Simulation summary

We ran MACE-MPA-0 (machine-learned potential) on YCaSe2 (P4/mmm, tetragonal) and found that its elastic stiffness coefficient c44 is 28.54 GPa, its Hill-averaged Poisson ratio is 0.240, its longitudinal wave speed cL in a polycrystal is 4.877 km/s, its transverse acoustic velocity vT in polycrystalline form is 2.851 km/s and its Debye temperature (elastic) is 322.3 K.